First-principles data

Li2Fe4O7 (P-1) | r²SCAN+U | cell volume V: 127.9 Å³ | number of formula units Z: 1